First-principles data

| Crystal | Space group | Method | Vibrational entropy S_vib at T = 50 K [J/(mol K)] | Vibrational entropy S_vib at T = 100 K [J/(mol K)] | Vibrational entropy S_vib at T = 200 K [J/(mol K)] | Vibrational entropy S_vib at T = 298 K [J/(mol K)] | Vibrational entropy S_vib at T = 600 K [J/(mol K)] | Vibrational entropy S_vib at T = 1000 K [J/(mol K)] |
|---|---|---|---|---|---|---|---|---|
| Ca3Mg2Cu2Sb4 | P-3m1 | r2SCAN+rVV10 | 52 | 152 | 306 | 408 | 594 | 734 |